Computed values

crystal	symmetry	case	theory	remark	result
Mn2 Ru1 V3	P4/mmm	(100) surface, terminated by a half-occupied layer of V over Mn₂Ru	r2SCAN meta-GGA	-	local magnetic moment of the topmost V atoms 2.24 Bohr magnetons; local magnetic moment of the topmost Ru atoms 0.78 Bohr magnetons
Cu2 O8 Ti3	C2/m	(110) surface, terminated by O over O and Cu	r2SCAN meta-GGA	-	local magnetic moment of the topmost Cu atoms 0.63 Bohr magnetons
Co1 Fe1 O5 P1	Pnma	(100) surface, terminated by O over Fe	r2SCAN+U	-	local magnetic moment of the topmost Fe atoms 3.75 Bohr magnetons; local magnetic moment of the topmost Co atoms 2.53 Bohr magnetons
Cu2 O4 Sc1	C2/c	(111) surface, terminated by a half-occupied layer of Cu over 2 O	r2SCAN meta-GGA	-	local magnetic moment of the topmost Cu atoms 0.45 Bohr magnetons
pyrochlore Gd₂Ru₂O₇	-	(100) surface, terminated by a half-occupied layer of Gd₂Ru₂ over O	r2SCAN meta-GGA	-	local magnetic moment of the topmost Gd atoms 6.77 Bohr magnetons; local magnetic moment of the topmost Ru atoms 0.50 Bohr magnetons
β-FeSO₄	-	(100) surface, terminated by O over S and 3 O	r2SCAN+U	-	local magnetic moment of the topmost Fe atoms 3.34 Bohr magnetons
Ni3 Pd2	R-3m	(01-12) surface, terminated by a half-occupied layer of Ni over Ni and Pd	r2SCAN meta-GGA	-	local magnetic moment of the topmost Ni atoms 0.91 Bohr magnetons
Cl7 K1 Mo2 O2	C2/c	(110) surface, terminated by O (out of OCl) over Cl (out of OCl) and Mo	r2SCAN+U+rVV10	-	local magnetic moment of the topmost Mo atoms 0.40 Bohr magnetons
pyrite-type MnTe₂	-	(100) surface, terminated by Te over Mn	r2SCAN+rVV10	-	local magnetic moment of the topmost Mn atoms 4.34 Bohr magnetons
Fe1 Ho1 O3	Pnma	(100) surface, terminated by 2 O over Ho	r2SCAN+U	4f moments left out	local magnetic moment of the topmost Fe atoms 3.77 Bohr magnetons
B1 H2 Mn2 Na1 O11 Si3	P-1	(010) surface, terminated by O over 2 O	r2SCAN+U	-	local magnetic moment of the topmost Mn atoms 4.01 Bohr magnetons
Ba2 Cu2 Ir1 O6	R-3m	(0001) surface, terminated by Ba over CuO₃	r2SCAN meta-GGA	-	local magnetic moment of the topmost Ir atoms 0.72 Bohr magnetons
Ag1 Cs1 F3	I4/mcm	(101) surface, terminated by a half-occupied layer of F over a half-occupied layer of Ag, a half-occupied layer of F and CsF	r2SCAN meta-GGA	-	local magnetic moment of the topmost Ag atoms 0.32 Bohr magnetons
B2 Fe1 O4	P-1	(010) surface, terminated by O over B	r2SCAN+U	-	local magnetic moment of the topmost Fe atoms 3.39 Bohr magnetons
FeTaTe3	P21/m	(100) surface, ending in Te over Te and Te	r2SCAN+rVV10	-	local magnetic moment of the topmost Ta atoms 0.34 Bohr magnetons; local magnetic moment of the topmost Fe atoms 2.78 Bohr magnetons
Ir1 La3 O7	Cmcm	(101) surface, terminated by a half-occupied layer of O over O and O	r2SCAN meta-GGA	-	local magnetic moment of the topmost Ir atoms 1.07 Bohr magnetons
Ge2 Ni2 U1	I4/mmm	(001) surface, terminated by a half-occupied layer of U over Ge	r2SCAN meta-GGA	-	local magnetic moment of the topmost U atoms 2.45 Bohr magnetons
CuSeO4·5H2O	P-1	(001) surface, ending in half a plane of Cu over O	r2SCAN+rVV10	-	local magnetic moment of the topmost Cu atoms 0.70 Bohr magnetons
Co1 In1 Sc2	P4/mmm	(100) surface, terminated by a half-occupied layer of Sc over CoIn	r2SCAN meta-GGA	-	local magnetic moment of the topmost Co atoms 0.69 Bohr magnetons
Co1 Si1 Zr1	Pnma	(100) surface, terminated by a half-occupied layer of Zr over Co	r2SCAN meta-GGA	-	local magnetic moment of the topmost Co atoms 0.21 Bohr magnetons
Ge6 Mn6 Y1	P6/mmm	(10-11) surface, terminated by a half-occupied layer of Y over Ge	r2SCAN meta-GGA	-	local magnetic moment of the topmost Mn atoms 3.60 Bohr magnetons
Al1 O5 Ti2	Cmcm	(001) surface, terminated by Ti over O	r2SCAN meta-GGA	-	local magnetic moment of the topmost Ti atoms 0.31 Bohr magnetons
Cu1 O14 S2 Te2 Y2	P-1	(010) surface, terminated by O over O and Te	r2SCAN meta-GGA	-	local magnetic moment of the topmost Cu atoms 0.69 Bohr magnetons
B1 Fe1	Cmcm	(111) surface, terminated by B over Fe	r2SCAN meta-GGA	-	local magnetic moment of the topmost Fe atoms 2.32 Bohr magnetons
Ni	Fm-3m	(111) surface, ending in Ni over Ni	r2SCAN meta-GGA	-	local magnetic moment of the topmost Ni atoms 0.86 Bohr magnetons
Fe1 Ga3 Ge2 Y3	P-62m	(10-10) surface, terminated by Y over Ge	r2SCAN meta-GGA	-	local magnetic moment of the topmost Fe atoms 2.22 Bohr magnetons
Al1 Cr1 F6	R-3	(0001) surface, terminated by a half-occupied layer of Cr over 3 F	r2SCAN+U	-	local magnetic moment of the topmost Cr atoms 2.25 Bohr magnetons
PuRuB2	Pnma	(001) surface, ending in Ru over Pu	r2SCAN meta-GGA	-	local magnetic moment of the topmost Pu atoms 4.92 Bohr magnetons